DFT results

beta-Ga2O3 (space group C2/m); SevenNet-l3i5 (machine-learned potential); unit cell volume (20 atoms): 219.1 Å³
Al-Au compound AlAu (space group #166); GGA-PBEsol; unit-cell volume (hexagonal axes, Z = 3): 100.3 Å³; volume per atom: 16.72 Å³